Computed values

PBEsol run on HfZr5In8 intermetallic (Cmmm) finished: volume of the unit cell = 644.7 Å³, number of formula units Z = 2